* SrCa3O4 (Cmmm): HSE06 hybrid DFT (remark: the crystal is unstable) energy given off in reacting with ice 0.92 eV per molecule